formula & space group & functional & result \\
\hline
Ti2CrIr2CuAl2 & P-4m2 & r2SCAN meta-GGA & electrons per atom (filled shells, Cu 3d) 9.7; band centre from the Fermi level (filled shells, Cu 3d) -3.57 eV; electrons per atom (filled shells, Al 3p) 2.6; band centre from the Fermi level (filled shells, Al 3p) -3.97 eV \\
CuAlSe2 & P42/m & r²SCAN+rVV10 & electrons per atom (filled shells, Cu 3d) 9.8; band centre from the valence band top (filled shells, Cu 3d) -1.15 eV; electrons per atom (filled shells, Al 3p) 1.7; electrons per atom (filled shells, Se 4p) 4.6; band centre from the valence band top (filled shells, Se 4p) -2.86 eV \\